| compound | space group | experiment | functional | result |
|---|---|---|---|---|
| monoclinic CsTlCoI₄ | P2₁/m, #11 | - | r²SCAN+U+rVV10 | energy above hull 14 meV/atom; density 5.12 g/cm³; formation energy with spin-orbit coupling -0.811 eV/atom |
| triclinic C₉H₁₁N₃O₂S | P-1, #2 | - | r²SCAN+rVV10 | energy above hull 239 meV/atom; cohesive energy 4.72 eV/atom; density 1.53 g/cm³ |
| guanine (C5H5N5O) | P21/c | - | r²SCAN+rVV10 | energy above hull 75 meV/atom; cohesive energy 5.07 eV/atom; density 1.85 g/cm³ |
| cubic Fr₂KGdI₆ | Fm-3m, #225 | - | r²SCAN+rVV10 | energy above hull 34 meV/atom; density 4.69 g/cm³; formation energy with spin-orbit coupling -1.660 eV/atom |
| monoclinic MoO₂(OH)₂·H₂O | Pc, #7 | H2MoO4(H2O)1 (P21/c): density = 3.124 g/cm³ (given as specific gravity) | r²SCAN+rVV10 | energy above hull 50 meV/atom; cohesive energy 4.39 eV/atom; density 3.03 g/cm³ |
| orthorhombic CaCu₂O₃ | Pmmn, #59 | - | r2SCAN | energy above hull 36 meV/atom; cohesive energy 4.63 eV/atom; density 4.89 g/cm³ |
| orthorhombic K₃LiPb₂Sn₂ | Cmcm, #63 | - | r2SCAN | energy above hull 10 meV/atom; cohesive energy 2.40 eV/atom; density 4.50 g/cm³; formation energy with spin-orbit coupling -0.374 eV/atom |
| monoclinic C₆H₈ClCuN₂ | C2/c, #15 | - | r²SCAN+rVV10 | energy above hull 190 meV/atom; cohesive energy 4.59 eV/atom; density 1.93 g/cm³ |
| tetragonal YNbO4 | I41/a | density = 5.7 g/cm³ (fergusonite, tetragonal, natural mineral) | r2SCAN | energy above hull 0.0 meV/atom; cohesive energy 7.11 eV/atom; density 5.50 g/cm³ |
| hexagonal RbCd(CO₃)F | P-6m2, #187 | - | r2SCAN | energy above hull 43 meV/atom; cohesive energy 4.58 eV/atom; density 4.50 g/cm³ |
| trigonal LiAcBiH | P3m1, #156 | - | r2SCAN | energy above hull 0.0 meV/atom; cohesive energy 3.37 eV/atom; density 8.33 g/cm³; formation energy with spin-orbit coupling -0.929 eV/atom |
| orthorhombic yttrium manganite | - | YMnO3 (hexagonal, P63cm): density = 5.14 g/cm³ (single crystal) | r²SCAN+U | energy above hull 7 meV/atom; density 5.60 g/cm³ |